First-principles data

## Fm-3m K2Te(110) on R-3m RbErS2(10-14)
r²SCAN+rVV10 with HSE06 band edges results
remark: 4f levels left out
valence-band offset (K2Te minus RbErS2): 0.448 eV
conduction-band offset (K2Te minus RbErS2): 0.0672 eV

## Y3NiCu2Al3 in P-62m
HSEsol results
computed VBM–CBM gap: 0.00 eV

## Ag2Fe2Cl7 in P21
r²SCAN+U+rVV10 results
computed VBM–CBM gap: 1.22 eV

## EuOH in R-3m, -4.5% biaxial strain in the (0001) plane
PBEsol results
lowest optical phonon frequency at Γ (imaginary shown as negative): 97.97 cm^-1